compound	space group	system	theory	remark	result	experimental value
Tb(0001) [P6$_{3}$/mmc] on Nb(100) [Im-3m], lattice match 4	-	-	r2SCAN+rVV10	-	work of separation 2.92 J/m2; shortest interatomic distance across the interface 2.88 Å; contact potential difference V$_{CPD}$ -0.375 eV	-
orthorhombic Ir$_{3}$La$_{3}$Si$_{7}$	Amm2, No. 38	-	r²SCAN	-	ρλ product along the least favorable axis 59.6 ×10⁻¹⁶ Ω m²	-
monoclinic copper aluminum telluride	Pm, No. 6	-	HSE06+SOC	-	carrier concentration n = p in the undoped material at 600 K 1e+14 per cm³; carrier concentration n = p in the undoped material at 900 K 1.5e+16 per cm³	-
tetragonal silver(I) selenide	P4/nmm, No. 129	-	r2SCAN+rVV10	-	heat of formation -0.07 eV/atom	Ag2Se (P212121): formation enthalpy = -9 kcal/mol (298 K)
monoclinic hafnium(IV) nitride	C2/m, No. 12	-	r2SCAN shifted to the HSE06 gap	-	refractive index n at 48° from [100] (λ = 589 nm) 2.96; refractive index at 589 nm at 33° to the c axis 3.11; refractive index at 589 nm for light polarized along b 3.23	-
orthorhombic CuYSrS$_{3}$	Pnma, No. 62	at 600 K	r²SCAN	-	median group velocity of heat-carrying phonons along the direction of highest thermal conductivity 1.9 km/s; median lifetime of phonons carrying heat along the best-conducting direction 3.2 ps	-
rhombohedral GdLaO$_{2}$	R-3m, No. 166	-	r²SCAN	-	elastic shear modulus 80.4 GPa; Young's modulus (Y) 198 GPa; Poisson's ratio 0.23; ρ$_{calc}$ 8.55 g/cc; inverse volume compressibility 122 GPa; universal elastic anisotropy index 0.30	-
tetragonal CuSrCl$_{4}$	I4/mcm, No. 140	-	PBEsol	not the ground state	lowest zone-center optical phonon frequency (negative if imaginary) 47.74 1/cm	-
tetragonal Hf$_{3}$SiO$_{8}$	I-42m, No. 121	F on the O site (F$_{\mathrm{O}}$), site 8i at 0.19 0.19 0.16	r2SCAN with HSE06 band edges	further charges may be stable	ε(+/0) − E$_{v}$ 5.43 eV; E$_{c}$ − ε(+/0) 0.88 eV	-
ScTiFe4	F-43m	-	r²SCAN	-	electric field gradient V$_{zz}$ at Sc 0.00 ×10²¹ V/m²; electric field gradient V$_{zz}$ at Ti 0.00 ×10²¹ V/m²; electric field gradient V$_{zz}$ at Fe -7.29 ×10²¹ V/m²; quadrupole asymmetry parameter for iron 0.00	-
monoclinic Nb$_{4}$TaZr	C2/m, No. 12	-	r²SCAN	-	absolute value of eQV_zz/h at the tantalum nucleus 486 MHz; highest zero-field quadrupole resonance frequency of the Ta nuclei 100 MHz	-
tetragonal AlTi$_{5}$Sb$_{2}$	I4/mcm, No. 140	-	r²SCAN	-	DOS(E$_{F}$) 0.69 per eV per atom	-
orthorhombic RhSrAs$_{2}$	Cmcm, No. 63	-	r²SCAN	-	DOS(E$_{F}$) 0.54 per eV per atom	-
La3YSc4O12	Pm	at 600 K	r²SCAN	-	third- to second-order force ratio F$_{3}$/F$_{2}$ in percent at classical thermal displacements 19; four-phonon percentage of the total scattering rate of heat-carrying phonons 17; percentage of κ$_{lat}$ carried by phonon coherences 33	-
orthorhombic AlAuLa$_{2}$Se$_{5}$	Cmc2$_{1}$, No. 36	-	r2SCAN+rVV10	-	electron effective mass along the a axis 0.57 mₑ; m$_{e}$* along c 0.91 mₑ; electron effective mass along b 21 mₑ	-
cubic PbHf$_{3}$O$_{8}$	P-43m, No. 215	-	PBEsol	without LO-TO splitting	top zone-centre optical mode 663 1/cm	-
KNbO3/AgTaO3 on AgTaO3(001)	-	-	a dielectric-dependent hybrid+SOC	this method failed a lab check: barrier for electrons	electron barrier from KNbO$_{3}$ into AgTaO$_{3}$ 0.858 eV	-
monoclinic Ga$_{2}$CaI$_{8}$	C2/m, No. 12	-	r2SCAN+rVV10	elastically unstable	elastic constant C$_{44}$ -0.9 GPa; elastic constant C$_{55}$ 3.9 GPa; elastic constant C$_{66}$ 1.1 GPa; elastic constant C$_{15}$ 1.1 GPa; elastic constant C$_{25}$ -0.2 GPa; elastic constant C$_{35}$ 2.5 GPa	-
tetragonal Rh$_{3}$Nb$_{2}$	I4/mmm, No. 139	-	PBEsol	-	volume 15.4 Å³ per atom	-
orthorhombic GaCuZn$_{2}$Se$_{4}$	Amm2, No. 38	-	PBEsol	-	energy relative to the I-42m ordering 39.52 meV/atom	-
rhombohedral Bi$_{3}$As	R3m, No. 160	-	r2SCAN+rVV10	-	hyperbolic window width 0.00 eV; absorptive part ε$_{2}$ of the interband dielectric function averaged from 800 to 2500 nm 62	-
fluorite-type PtGa2	Fm-3m	-	r²SCAN	-	reflectance at 450 nm 36 %; reflectance at 550 nm 74 %; reflectance at 633 nm 84 %; reflectance at 650 nm 85 %	-
monoclinic Ba$_{4}$AsSbBr$_{2}$	P2/m, No. 10	-	PBEsol	-	volume 38.9 Å³ per atom	-
2H-niobium diselenide	-	-	r2SCAN+rVV10	-	exfoliation energy 22.6 meV/Å²; E$_{exf}$ (no vdW term) 4.8 meV/Å²	-